| crystal | space group | method | result |
|---|---|---|---|
| Al9Ir4Sc11 | #65 | r2SCAN | permittivity at 633 nm (ε1) -1.1; permittivity at 633 nm (ε2) 19 |
| TaUB4 | #191 | r2SCAN | permittivity at 633 nm (ε2) 27 |
| Ni2RuInB | P4/mmm | r2SCAN | permittivity at 633 nm (ε1) -3.2; permittivity at 633 nm (ε2) 20 |
| IrLa4S3 | #139 | r2SCAN+rVV10 | permittivity at 633 nm (ε1) 2.9; permittivity at 633 nm (ε2) 7.4 |
| V2NiCu | P4/mmm | r2SCAN | permittivity at 633 nm (ε1) -1.7; permittivity at 633 nm (ε2) 22 |
| TaSc2 | #12 | r2SCAN | permittivity at 633 nm (ε1) 2.2; permittivity at 633 nm (ε2) 29 |
| Y2RuAl3 | P63/mmc | r2SCAN | permittivity at 633 nm (ε1) 2.0; permittivity at 633 nm (ε2) 22 |
| Al3CuHf2 | #8 | r2SCAN | permittivity at 633 nm (ε1) 6.2; permittivity at 633 nm (ε2) 19 |
| Y5Se5S2 | #12 | r2SCAN+rVV10 | permittivity at 633 nm (ε1) 5.3; permittivity at 633 nm (ε2) 0.85 |
| Al2Ni9Mn | #123 | r2SCAN | permittivity at 633 nm (ε1) -8.0; permittivity at 633 nm (ε2) 29 |
| Ga4Ir3NiLa2 | #115 | r2SCAN | permittivity at 633 nm (ε1) 0.85; permittivity at 633 nm (ε2) 18 |
| SrMg3 | Fm-3m | r2SCAN | permittivity at 633 nm (ε1) -12; permittivity at 633 nm (ε2) 21 |
| InGa6Al | P4/mmm | r2SCAN | permittivity at 633 nm (ε1) -60; permittivity at 633 nm (ε2) 21 |
| Al5W | #182 | r2SCAN | permittivity at 633 nm (ε1) 19; permittivity at 633 nm (ε2) 29 |
| Sn4Ag3ScSr2 | #115 | r2SCAN | permittivity at 633 nm (ε1) -1.6; permittivity at 633 nm (ε2) 16 |
| Pt3Rh2Sc4 | #12 | r2SCAN | permittivity at 633 nm (ε1) -0.26; permittivity at 633 nm (ε2) 17 |
| Sn4AsSeS2 | #10 | r2SCAN+rVV10 | permittivity at 633 nm (ε1) 16; permittivity at 633 nm (ε2) 43 |
| Bi2RhLa | #15 | r2SCAN+rVV10 | permittivity at 633 nm (ε1) 3.2; permittivity at 633 nm (ε2) 18 |
| Y6Sb2PTe3 | C2/m | r2SCAN+rVV10 | permittivity at 633 nm (ε1) 6.5; permittivity at 633 nm (ε2) 5.0 |
| NdCoGe3 | I4mm | r2SCAN | permittivity at 633 nm (ε1) 2.8; permittivity at 633 nm (ε2) 28 |
| Ga2Ir3Ti2 | #166 | r2SCAN | permittivity at 633 nm (ε1) 13; permittivity at 633 nm (ε2) 18 |
| V5Mo4Cr | P4/mmm | r2SCAN | permittivity at 633 nm (ε1) 2.4; permittivity at 633 nm (ε2) 28 |
| Ga6YCa2 | #191 | r2SCAN | permittivity at 633 nm (ε1) -0.83; permittivity at 633 nm (ε2) 21 |
| Zn4PdNi | #12 | r2SCAN | permittivity at 633 nm (ε1) -6.6; permittivity at 633 nm (ε2) 14 |
| ZnSc2Si2 | #127 | r2SCAN | permittivity at 633 nm (ε1) 6.0; permittivity at 633 nm (ε2) 18 |
| AuPtNb | #63 | r2SCAN | permittivity at 633 nm (ε1) 0.97; permittivity at 633 nm (ε2) 25 |
| AgCu2Hf | #225 | r2SCAN | permittivity at 633 nm (ε1) -8.0; permittivity at 633 nm (ε2) 9.2 |
| SrWNiP2 | I-4m2 | r2SCAN | permittivity at 633 nm (ε1) 6.4; permittivity at 633 nm (ε2) 15 |
| MnZrGe | #129 | r2SCAN | permittivity at 633 nm (ε1) 1.9; permittivity at 633 nm (ε2) 19 |
| CoMgGe2 | #63 | r2SCAN | permittivity at 633 nm (ε1) 6.6; permittivity at 633 nm (ε2) 25 |
| YAu8 | I4/mmm | r2SCAN | permittivity at 633 nm (ε1) -14; permittivity at 633 nm (ε2) 9.5 |
| Y2NiZn16 | R3m | r2SCAN | permittivity at 633 nm (ε1) -3.4; permittivity at 633 nm (ε2) 21 |